First-principles data

* MgAg3Zn2 intermetallic [P4/mmm]: r2SCAN shear modulus 31.0 GPa, Young's modulus 83.6 GPa, Poisson ratio 0.35, density 8.12 g/cm³, hydrostatic bulk modulus 91.0 GPa, universal anisotropy index 4.6
* lithium cobalt hydride Li3Co2H9 [P6_3/mmc]: r2SCAN volume 7.4 Å³ per atom